Simulation summary

* intermetallic Sr$_{2}$Pt$_{2}$Sn in Immm: r²SCAN closest Pt–Pt contact distance 2.73 angstrom, closest Pt–Sn contact distance 2.75 angstrom, closest Sr–Pt contact distance 3.25 angstrom
* YTaN$_{2}$ (yttrium tantalum nitride) in Pnma, (100) slab, YTa-terminated, with N beneath: r²SCAN scalar surface stress ½ Tr f (positive if tensile) -1.8 N/m
* Zr2Cu2Ga in P4/mbm: r²SCAN ρλ along the worst axis 28.7 ×10⁻¹⁶ Ω m²
* intermetallic Ca$_{2}$Cu in Pnma: r²SCAN+rVV10 calculated band gap of the monolayer 0.00 eV
* CaPdN (calcium palladium nitride) in P4$_{2}$/mmc: r²SCAN crystallographic density D$_{x}$ 5.34 g/cm^3, cohesive energy 4.28 eV per atom, density of states at the Fermi level 0.41 per eV per atom
* a-HfO$_{2}$-SiO$_{2}$-ZrO$_{2}$-MgO (31 mol% SiO$_{2}$, 13 mol% ZrO$_{2}$ and 9 mol% MgO, balance HfO$_{2}$): r²SCAN+rVV10 (remark: a learned potential made the glass; this method failed its lab check; its conductivities tend to be low) k$_{AF}$ (T = 300 K) 0.757 W/m·K, thermal diffusivity at 300 K 0.322 mm²/s
* Cs2NaSbF6 in R-3m: r²SCAN principal component of the electric field gradient at the sodium site 0.47 ×10²¹ V/m², EFG asymmetry parameter η at the Na site 0.00, unsigned quadrupole coupling constant (QCC) of Na 1.18 MHz, frequency of the uppermost Na NQR line 0.590 MHz
* Co2CuAg3Al4 in Amm2: EAM (force field) bulk modulus B 119 GPa
* Rb$_{3}$MgCd$_{2}$Cl$_{9}$ (rubidium magnesium cadmium chloride) in P-3m1: r²SCAN+rVV10 principal component of the electric field gradient at the magnesium site 0.042 ×10²¹ V/m², EFG asymmetry parameter η at the Mg site 0.00, unsigned quadrupole coupling constant (QCC) of Mg 0.200 MHz, frequency of the uppermost Mg NQR line 0.060 MHz, principal component of the electric field gradient at the cadmium site -0.143 ×10²¹ V/m², EFG asymmetry parameter η at the Cd site 0.00
* RbIn$_{2}$PaBr$_{8}$ (rubidium indium protactinium bromide) in P2/m: HSE calculated minimum direct band gap 1.65 eV, calculated E$_{g}$ (with SOC) 1.42 eV, calculated smallest direct gap including spin–orbit coupling (SOC) 1.45 eV
* V5CrGa2 in P-4m2: r²SCAN shear modulus 82.9 GPa, Young's modulus E 205 GPa, ν 0.23, crystallographic density D$_{x}$ 6.67 g/cm^3, bulk modulus 128 GPa, A$_{U}$ 0.04
* a-Sb$_{59}$Te$_{28}$Si$_{8}$Se$_{5}$: r²SCAN+rVV10 (remark: a learned potential made the glass; this method failed its lab check; its conductivities tend to be low) k$_{AF}$ (T = 300 K) 0.147 W/m·K, thermal diffusivity at 300 K 0.122 mm²/s
* As2 Mg3 O8 in P2$_{1}$/c: r²SCAN number of electrons in occupied 4s states per As atom 0.5, arsenic 4s band centre (filled states only, valence band top at zero) -7.79 eV, number of electrons in occupied 4p states per As atom 1.2, arsenic 4p band centre (filled states only, valence band top at zero) -4.14 eV, number of electrons in occupied 2p states per O atom 5.2, oxygen 2p band centre (filled states only, valence band top at zero) -1.84 eV
* As4 Be1 Si3 Ta4 in P-4m2: r²SCAN V/N 16 Å³ per atom
* EuBi2O4Br in P4/mmm: r²SCAN bandgap pressure coefficient α$_{P}$ 12.7 meV/GPa, calculated band gap volume deformation potential -0.81 eV, calculated derivative of the smallest direct gap with respect to ln V -0.83 eV, volume dependence of the magnetic moment, ∂ln m/∂ln V 0.05, bulk modulus 64.0 GPa
* intermetallic TaCrNi$_{6}$ in Pmm2: r²SCAN bulk modulus B 218 GPa
* intermetallic Sc$_{2}$PtGa$_{3}$ in P3m1: r²SCAN density of states at the Fermi level 0.54 per eV per atom
* intermetallic Zr$_{3}$Ga$_{7}$ in C2/m: r²SCAN L* (CIELAB colour) 79, colour parameter a* -1, b* 0.00, CIE 1976 a,b chroma 1
* RbTl$_{2}$YCl$_{6}$ (rubidium thallium yttrium chloride) in R3: r²SCAN+rVV10 E$_{hull}$ 52 meV per atom, cohesive energy 3.80 eV per atom, crystallographic density D$_{x}$ 4.06 g/cm^3, DFT+SOC formation energy -1.989 eV per atom
* Ni$_{2}$PdGe$_{2}$ (nickel palladium germanide) in Immm: r²SCAN ⟨q$_{Bader}$⟩(Ni) -0.02 e, ⟨q$_{Bader}$⟩(Pd) -0.29 e, ⟨q$_{Bader}$⟩(Ge) 0.16 e
* platinum substitution for nickel at the NiGe(101)/Ge(111) interface, 1.79·10¹⁴ at./cm²: r²SCAN (remark: an idealized interface; this method failed its lab check) energy of the substitutional solute deep inside the Ge region, relative to the primary interface site 1.60 eV, energy at the Ni site in the second atomic layer of NiGe relative to the main interface site 0.00 eV, energy change on moving the impurity from the main interface site to the Ni site in the bulk of NiGe 0.28 eV
* intermetallic La$_{4}$Ir$_{2}$Pd in C2/m: r²SCAN spectral reflectance R(λ) at 450 nm 39 %, spectral reflectance R(λ) at 550 nm 39 %, spectral reflectance R(λ) at 633 nm 47 %, spectral reflectance R(λ) at 650 nm 49 %
* RbCuNpSe$_{3}$ (rubidium copper neptunium selenide) in Cmcm: r²SCAN+rVV10 shifted to the HSE06 gap calculated blueshift of the absorption onset from the bandgap 0.21 eV, threshold energy for direct absorption of 10 per micrometer 2.24 eV, absorption coefficient at 589 nm from direct transitions 1.0 per μm, ideal solar cell efficiency for a 0.5 μm thick absorber with direct absorption only 19.3 %
* Na$_{2}$La$_{2}$PtO$_{6}$ (sodium lanthanum platinum oxide) in C2: r²SCAN calculated energy gap 2.5 eV